Q: What does r2SCAN give for cubic Laves phase TaCo$_2$ (1 1 0) (top layer half a plane of Co, then TaCo)?
A: The average surface formation energy is 2.94 J/m2 and the directionally averaged mean tensile surface stress f is 1.7 N/m.

Task: estimate the r2SCAN result for the (11-20) surface of Y3AlO6 (space group R-3) (ending in half a plane of O over Y and, on the other side, ending in half a plane of O over O and 2 Y).
Answer: average surface formation energy 1.47 J/m2, occupied surface-state level above the bulk VBM 1.06 eV, depth of empty surface states below the conduction band minimum 2.10 eV and directionally averaged mean tensile surface stress f 1.0 N/m

Task: estimate the r2SCAN result for Li$_{13}$Sn$_5$ (10$\bar{1}$0) (space group No. 164) (top layer Li$_4$Sn$_2$, then Li$_4$Sn$_2$ and, on the other side, top layer Li$_5$Sn, then Li$_4$Sn$_2$).
Answer: average surface formation energy 0.81 J/m2 and directionally averaged mean tensile surface stress f -0.2 N/m

Task: estimate the r2SCAN result for Ti$_6$Mn$_5$Si (0 1 0) (space group No. 59) (top layer Mn$_5$Si, then 6 Ti and, on the other side, top layer 6 Ti, then Mn$_5$Si).
Answer: average surface formation energy 1.82 J/m2 and directionally averaged mean tensile surface stress f 2.7 N/m

Task: estimate the r2SCAN result for the (0001) face of sudburyite (PdSb) (space group No. 194) (top layer Pd, then Sb and, on the other side, top layer Sb, then Pd).
Answer: average surface formation energy 1.02 J/m2 and directionally averaged mean tensile surface stress f 1.8 N/m

Task: estimate the r2SCAN result for La$_8$Ir$_5$Pd (1 1 0) (space group No. 82) (top layer Pd, then Ir and, on the other side, top layer Ir, then La).
Answer: average surface formation energy 0.93 J/m2 and directionally averaged mean tensile surface stress f 0.2 N/m

Q: What does r2SCAN give for the (010) surface of Fe2B7 (space group Pbam) (ending in B over FeB, B and B and, on the other side, ending in 2 B over B)?
A: The average surface formation energy is 2.40 J/m2 and the directionally averaged mean tensile surface stress f is 1.6 N/m.

Q: What does r2SCAN give for EuC$_6$ (0001) (space group No. 194) (top layer 6 C, then Eu and, on the other side, top layer Eu, then 6 C)?
A: The average surface formation energy is 0.44 J/m2 and the directionally averaged mean tensile surface stress f is 1.7 N/m.

Q: What does r2SCAN give for Sc$_3$Fe$_2$Si$_3$ (0 0 1) (space group No. 63) (top layer Sc, then Fe and, on the other side, top layer ScSi, then Sc)?
A: The average surface formation energy is 1.66 J/m2 and the directionally averaged mean tensile surface stress f is 0.8 N/m.

Q: What does r2SCAN give for ScRu$_6$P$_4$ (10$\bar{1}$0) (space group No. 187) (top layer 2 P, then Ru and, on the other side, top layer Ru, then 2 Ru)?
A: The average surface formation energy is 2.41 J/m2 and the directionally averaged mean tensile surface stress f is 1.5 N/m.

Q: What does r2SCAN give for CaNi$_5$ (10$\bar{1}$1) (space group No. 191) (top layer CaNi$_2$, then Ni and, on the other side, top layer Ni, then Ni and Ni)?
A: The average surface formation energy is 1.90 J/m2 and the directionally averaged mean tensile surface stress f is 1.7 N/m.

Q: What does r2SCAN give for Bi$_6$ZnO$_8$(SO$_4$)$_2$ (0 0 1) (space group No. 5) (top layer half a plane of O, then O)?
A: The average surface formation energy is 0.64 J/m2 and the directionally averaged mean tensile surface stress f is -0.1 N/m.

Q: What does r2SCAN+rVV10 give for La$_6$Ir$_2$Te$_3$Se (2 0 $\bar{1}$) (space group No. 12) (top layer Te, then Te and 3 La and, on the other side, top layer Te, then 3 La)?
A: The average surface formation energy is 1.07 J/m2 and the directionally averaged mean tensile surface stress f is 0.0 N/m.

Task: estimate the r2SCAN result for Sr$_2$Ti$_2$As$_2$OF$_2$ (1 0 1) (space group No. 139) (top layer As, then Ti and, on the other side, top layer F, then Sr).
Answer: average surface formation energy 1.10 J/m2 and directionally averaged mean tensile surface stress f 0.5 N/m

Q: What does r2SCAN give for Hf$_4$CuP (1 0 0) (space group No. 124) (top layer Cu, then Hf and, on the other side, top layer Hf, then Hf and P)?
A: The average surface formation energy is 2.22 J/m2 and the directionally averaged mean tensile surface stress f is 2.0 N/m.

Q: What does r2SCAN give for AuBe (1 1 1) (space group No. 198) (top layer half a plane of Au, then 3 Be and, on the other side, top layer half a plane of Au, then Be)?
A: The average surface formation energy is 1.31 J/m2 and the directionally averaged mean tensile surface stress f is 0.5 N/m.

Task: estimate the r2SCAN result for Sc$_8$Se (0001) (space group No. 189) (top layer 5 Sc, then Sc$_3$Se and, on the other side, top layer Sc$_3$Se, then 5 Sc).
Answer: average surface formation energy 1.47 J/m2 and directionally averaged mean tensile surface stress f 1.4 N/m

Q: What does r2SCAN give for the (01-12) surface of Y2Ir3Al (space group R-3m) (ending in Y over 2 Ir and, on the other side, ending in IrAl over Y)?
A: The average surface formation energy is 1.79 J/m2 and the directionally averaged mean tensile surface stress f is 2.4 N/m.

Q: What does r2SCAN+rVV10 give for Y$_8$SiTe$_4$Se$_3$ (10$\bar{1}$1) (space group No. 166) (top layer half a plane of Y, then TeSe$_2$ (out of Te$_2$Se$_2$), 2 Y and 2 Y and, on the other side, top layer Te (out of Te$_2$Se$_2$), then half a plane of Y and 2 Y)?
A: The average surface formation energy is 1.14 J/m2 and the directionally averaged mean tensile surface stress f is 0.4 N/m.

Q: What does r2SCAN give for the (111) surface of Y3InO (space group Pm-3m) (ending in Y3In over O and, on the other side, ending in O over Y3In)?
A: The average surface formation energy is 1.05 J/m2 and the directionally averaged mean tensile surface stress f is 0.3 N/m.

Task: estimate the r2SCAN result for Nb$_3$S$_5$ (2 1 $\bar{2}$) (space group No. 1) (top layer NbS$_5$, then 5 Nb and, on the other side, top layer 5 S, then 5 Nb).
Answer: average surface formation energy 1.33 J/m2 and directionally averaged mean tensile surface stress f 0.5 N/m

Task: estimate the r2SCAN result for TiRu$_4$Al$_3$ (0 0 1) (space group No. 139) (top layer 2 Al, then 2 Ru and, on the other side, top layer 2 Ru, then TiAl).
Answer: average surface formation energy 2.72 J/m2 and directionally averaged mean tensile surface stress f 0.9 N/m

Q: What does r2SCAN give for the (011) surface of MgZn3S4 (space group Pm) (ending in MgZnS2 over Zn2S2 and, on the other side, ending in Zn2S2 over MgZnS2)?
A: The average surface formation energy is 0.51 J/m2 and the directionally averaged mean tensile surface stress f is 0.1 N/m.

Task: estimate the r2SCAN result for Yb$_3$Cu$_4$Ge$_4$ (0 0 1) (space group No. 71) (top layer YbGe$_2$, then Yb and, on the other side, top layer Yb, then 2 Cu).
Answer: average surface formation energy 1.28 J/m2 and directionally averaged mean tensile surface stress f 0.6 N/m